Computed values

When hole transport in WO₂F₂ (space group Pmc2₁, no. 26) is calculated with r2SCAN + spin-orbit coupling, the thermoelectric power at 900 K and a carrier density of 1e+18 cm⁻³ is 719 μV K⁻¹, the thermoelectric power at 900 K and a carrier density of 1e+19 cm⁻³ is 521 μV K⁻¹, the thermoelectric power at 900 K and a carrier density of 1e+20 cm⁻³ is 322 μV K⁻¹ and the thermoelectric power at 900 K and a carrier density of 1e+21 cm⁻³ is 125 μV K⁻¹. We ran r2SCAN + spin-orbit coupling on hole transport in yttrium nitride (YN) (space group P6₃/mmc, no. 194) and found that its thermoelectric power at 900 K and a carrier density of 1e+18 cm⁻³ is 590 μV K⁻¹, its thermoelectric power at 900 K and a carrier density of 1e+19 cm⁻³ is 400 μV K⁻¹, its thermoelectric power at 900 K and a carrier density of 1e+20 cm⁻³ is 220 μV K⁻¹ and its thermoelectric power at 900 K and a carrier density of 1e+21 cm⁻³ is 107 μV K⁻¹. When n-type carriers in copper indium gallium selenide (Cu₂InGaSe₄) (space group I4̄2m, no. 121) is calculated with r2SCAN + spin-orbit coupling (remark: The undoped crystal's own electrons and holes change the coefficient by 10 μV/K or more up to 10¹⁸ per cm³ at 600 K and up to 10¹⁹ at 900 K, and the second set's often at heavier doping and lower temperature too. Those values hang on the gap, and on giving electrons and holes the same relaxation time. r2SCAN usually makes a gap too narrow. HSE06 gives these bands a gap of 0.78 eV), the thermoelectric power at 900 K and a carrier density of 1e+18 cm⁻³ is -78 μV K⁻¹, the thermoelectric power at 900 K and a carrier density of 1e+19 cm⁻³ is -109 μV K⁻¹ and the thermoelectric power at 900 K and a carrier density of 1e+20 cm⁻³ is -111 μV K⁻¹. When hole transport in ordered In₀.₅Al₀.₅F₂ (space group C2/c, no. 15) is calculated with r2SCAN + spin-orbit coupling, the thermoelectric power at 900 K and a carrier density of 1e+18 cm⁻³ is 694 μV K⁻¹, the thermoelectric power at 900 K and a carrier density of 1e+19 cm⁻³ is 496 μV K⁻¹, the thermoelectric power at 900 K and a carrier density of 1e+20 cm⁻³ is 298 μV K⁻¹ and the thermoelectric power at 900 K and a carrier density of 1e+21 cm⁻³ is 108 μV K⁻¹. We ran HSE06 + spin-orbit coupling on hole transport in tin telluride (Sn₂Te₅) (space group C2/m, no. 12) and found that its thermoelectric power at 900 K and a carrier density of 1e+18 cm⁻³ is 126 μV K⁻¹, its thermoelectric power at 900 K and a carrier density of 1e+19 cm⁻³ is 234 μV K⁻¹, its thermoelectric power at 900 K and a carrier density of 1e+20 cm⁻³ is 133 μV K⁻¹ and its thermoelectric power at 900 K and a carrier density of 1e+21 cm⁻³ is 92 μV K⁻¹. When hole transport in potassium mercury oxide (K₂HgO₂) (space group I4/mmm, no. 139) is calculated with HSE06 + spin-orbit coupling, the thermoelectric power at 900 K and a carrier density of 1e+18 cm⁻³ is 839 μV K⁻¹, the thermoelectric power at 900 K and a carrier density of 1e+19 cm⁻³ is 640 μV K⁻¹, the thermoelectric power at 900 K and a carrier density of 1e+20 cm⁻³ is 442 μV K⁻¹ and the thermoelectric power at 900 K and a carrier density of 1e+21 cm⁻³ is 248 μV K⁻¹. When n-type carriers in calcium arsenide (Ca₂As) (space group I4/mmm, no. 139) is calculated with r2SCAN + spin-orbit coupling (remark: The undoped crystal's own electrons and holes change the coefficient by 10 μV/K or more up to 10²⁰ per cm³ at 300 K, up to 10²⁰ at 600 K and up to 10²¹ at 900 K, and the second set's often at heavier doping and lower temperature too. Those values hang on the overlap, and on giving electrons and holes the same relaxation time. r2SCAN can close a real gap. HSE06 gives these bands a gap of 0.39 eV), the thermoelectric power at 900 K and a carrier density of 1e+18 cm⁻³ is -34 μV K⁻¹, the thermoelectric power at 900 K and a carrier density of 1e+19 cm⁻³ is -35 μV K⁻¹, the thermoelectric power at 900 K and a carrier density of 1e+20 cm⁻³ is -43 μV K⁻¹ and the thermoelectric power at 900 K and a carrier density of 1e+21 cm⁻³ is -72 μV K⁻¹. We ran r2SCAN + spin-orbit coupling on holes in Ba2CaB6O12 (space group R-3) and found that its thermoelectric power at 900 K and a carrier density of 1e+18 cm⁻³ is 789 μV K⁻¹, its thermoelectric power at 900 K and a carrier density of 1e+19 cm⁻³ is 590 μV K⁻¹, its thermoelectric power at 900 K and a carrier density of 1e+20 cm⁻³ is 391 μV K⁻¹ and its thermoelectric power at 900 K and a carrier density of 1e+21 cm⁻³ is 189 μV K⁻¹. When n-type carriers in wurtzite-stannite ZnCu₂SiSe₄ is calculated with r2SCAN + spin-orbit coupling, the thermoelectric power at 900 K and a carrier density of 1e+18 cm⁻³ is -408 μV K⁻¹, the thermoelectric power at 900 K and a carrier density of 1e+19 cm⁻³ is -228 μV K⁻¹ and the thermoelectric power at 900 K and a carrier density of 1e+20 cm⁻³ is -125 μV K⁻¹. We ran r2SCAN + spin-orbit coupling on hole transport in Mg₂Te₃O₈ (space group C2/c, no. 15) and found that its thermoelectric power at 900 K and a carrier density of 1e+18 cm⁻³ is 771 μV K⁻¹, its thermoelectric power at 900 K and a carrier density of 1e+19 cm⁻³ is 573 μV K⁻¹, its thermoelectric power at 900 K and a carrier density of 1e+20 cm⁻³ is 375 μV K⁻¹ and its thermoelectric power at 900 K and a carrier density of 1e+21 cm⁻³ is 179 μV K⁻¹. We ran r2SCAN + spin-orbit coupling on electrons in SrTa4O11 (space group P6322) and found that its thermoelectric power at 900 K and a carrier density of 1e+18 cm⁻³ is -757 μV K⁻¹, its thermoelectric power at 900 K and a carrier density of 1e+19 cm⁻³ is -559 μV K⁻¹, its thermoelectric power at 900 K and a carrier density of 1e+20 cm⁻³ is -362 μV K⁻¹ and its thermoelectric power at 900 K and a carrier density of 1e+21 cm⁻³ is -172 μV K⁻¹. We ran HSE06 + spin-orbit coupling on n-type carriers in LuOBr (space group P4/nmm, no. 129) and found that its thermoelectric power at 900 K and a carrier density of 1e+18 cm⁻³ is -588 μV K⁻¹, its thermoelectric power at 900 K and a carrier density of 1e+19 cm⁻³ is -390 μV K⁻¹, its thermoelectric power at 900 K and a carrier density of 1e+20 cm⁻³ is -206 μV K⁻¹ and its thermoelectric power at 900 K and a carrier density of 1e+21 cm⁻³ is -88 μV K⁻¹. We ran r2SCAN + spin-orbit coupling on holes in InGaAs2 (space group I-42d) (remark: The undoped crystal's own electrons and holes change the coefficient by 10 μV/K or more up to 10¹⁸ per cm³ at 600 K and up to 10¹⁹ at 900 K, and the second set's often at heavier doping and lower temperature too. Those values, of which some even have their sign reversed, hang on the gap, and on giving electrons and holes the same relaxation time. r2SCAN usually makes a gap too narrow. HSE06 gives these bands a gap of 0.80 eV) and found that its thermoelectric power at 900 K and a carrier density of 1e+18 cm⁻³ is -17 μV K⁻¹, its thermoelectric power at 900 K and a carrier density of 1e+19 cm⁻³ is 400 μV K⁻¹, its thermoelectric power at 900 K and a carrier density of 1e+20 cm⁻³ is 245 μV K⁻¹ and its thermoelectric power at 900 K and a carrier density of 1e+21 cm⁻³ is 107 μV K⁻¹. We ran r2SCAN + spin-orbit coupling on hole transport in tarbuttite (Zn₂PO₅H) and found that its thermoelectric power at 900 K and a carrier density of 1e+18 cm⁻³ is 816 μV K⁻¹, its thermoelectric power at 900 K and a carrier density of 1e+19 cm⁻³ is 618 μV K⁻¹, its thermoelectric power at 900 K and a carrier density of 1e+20 cm⁻³ is 420 μV K⁻¹ and its thermoelectric power at 900 K and a carrier density of 1e+21 cm⁻³ is 220 μV K⁻¹.